First-principles data

Within r2SCAN+rVV10, C15H17ClN2O in #2 is found to have a 44 component of the elastic stiffness tensor in Voigt notation of 12.2 GPa, a 55 component of the elastic stiffness tensor in Voigt notation of 3.1 GPa, a 66 component of the elastic stiffness tensor in Voigt notation of 1.2 GPa, a 14 component of the elastic stiffness tensor in Voigt notation of -1.5 GPa, a 15 component of the elastic stiffness tensor in Voigt notation of -1.5 GPa and a 16 component of the elastic stiffness tensor in Voigt notation of -0.5 GPa. Within DFT (r2SCAN), Ir2NbSrTi in #119 is found to have a 11 component of the elastic stiffness tensor in Voigt notation of 198 GPa, a 12 component of the elastic stiffness tensor in Voigt notation of 123 GPa, a 13 component of the elastic stiffness tensor in Voigt notation of 102 GPa, a 33 component of the elastic stiffness tensor in Voigt notation of 189 GPa, a 44 component of the elastic stiffness tensor in Voigt notation of 43.0 GPa and a 66 component of the elastic stiffness tensor in Voigt notation of 67.6 GPa. Within r2SCAN+U, CaNi2O14P4 in #1 is found to have a 24 component of the elastic stiffness tensor in Voigt notation of -6.1 GPa, a 25 component of the elastic stiffness tensor in Voigt notation of 6.2 GPa, a 26 component of the elastic stiffness tensor in Voigt notation of 11.5 GPa, a 34 component of the elastic stiffness tensor in Voigt notation of -8.8 GPa, a 35 component of the elastic stiffness tensor in Voigt notation of -11.2 GPa and a 36 component of the elastic stiffness tensor in Voigt notation of -8.2 GPa. Ca3Cr3N5 in #2 was studied in DFT (r2SCAN), where its 45 component of the elastic stiffness tensor in Voigt notation equals 3.6 GPa, its 46 component of the elastic stiffness tensor in Voigt notation equals -15.1 GPa and its 56 component of the elastic stiffness tensor in Voigt notation equals -8.8 GPa.